DFT results

Crystal  Space group  Method  Magnetic moment [μB/atom]
chalcopyrite CdSiAs2  I-42d  HSE06  0.00